Simulation summary

| formula | symmetry | method | result |
|---|---|---|---|
| tetragonal Ti<sub>9</sub>In<sub>2</sub>Ga | P4/mmm | r²SCAN | interband contribution to ε<sub>2</sub> at 0.5 eV 20; interband contribution to ε<sub>2</sub> at 0.75 eV 27; interband contribution to ε<sub>2</sub> at 1 eV 31; interband contribution to ε<sub>2</sub> at 1.25 eV 30; interband contribution to ε<sub>2</sub> at 1.5 eV 31; interband contribution to ε<sub>2</sub> at 2 eV 24 |
| rhombohedral Ca<sub>2</sub>Mg<sub>4</sub>Zn | R-3m | r²SCAN | interband contribution to ε<sub>2</sub> at 3 eV 4.9; interband contribution to ε<sub>2</sub> at 5 eV 1.9 |
| rhombohedral BaSr<sub>2</sub>Ag<sub>2</sub>Sn<sub>2</sub> | R-3m | r²SCAN | interband contribution to ε<sub>2</sub> at 0.5 eV 0.95; interband contribution to ε<sub>2</sub> at 0.75 eV 5.2; interband contribution to ε<sub>2</sub> at 1 eV 7.8; interband contribution to ε<sub>2</sub> at 1.25 eV 6.8; interband contribution to ε<sub>2</sub> at 1.5 eV 12; interband contribution to ε<sub>2</sub> at 2 eV 18 |
| TaNb | Pm-3m | r²SCAN | interband contribution to ε<sub>2</sub> at 3 eV 19; interband contribution to ε<sub>2</sub> at 5 eV 23 |
| monoclinic La<sub>6</sub>GeSb<sub>2</sub>Se<sub>3</sub> | C2/m | r2SCAN+rVV10 | interband contribution to ε<sub>2</sub> at 3 eV 7.8; interband contribution to ε<sub>2</sub> at 5 eV 8.0 |
| orthorhombic La<sub>3</sub>MgN | Cmmm | r2SCAN+rVV10 | interband contribution to ε<sub>2</sub> at 0.5 eV 62; interband contribution to ε<sub>2</sub> at 0.75 eV 36; interband contribution to ε<sub>2</sub> at 1 eV 27; interband contribution to ε<sub>2</sub> at 1.25 eV 26; interband contribution to ε<sub>2</sub> at 1.5 eV 23; interband contribution to ε<sub>2</sub> at 2 eV 13 |
| tetragonal Mg<sub>2</sub>AuSn | P4/mmm | r²SCAN | interband contribution to ε<sub>2</sub> at 0.5 eV 46; interband contribution to ε<sub>2</sub> at 0.75 eV 34; interband contribution to ε<sub>2</sub> at 1 eV 20; interband contribution to ε<sub>2</sub> at 1.25 eV 19; interband contribution to ε<sub>2</sub> at 1.5 eV 11; interband contribution to ε<sub>2</sub> at 2 eV 8.1 |
| monoclinic Nb<sub>5</sub>W<sub>5</sub>Mo<sub>2</sub> | C2/m | r²SCAN | interband contribution to ε<sub>2</sub> at 0.5 eV 67; interband contribution to ε<sub>2</sub> at 0.75 eV 43; interband contribution to ε<sub>2</sub> at 1 eV 34; interband contribution to ε<sub>2</sub> at 1.25 eV 32; interband contribution to ε<sub>2</sub> at 1.5 eV 29; interband contribution to ε<sub>2</sub> at 2 eV 23 |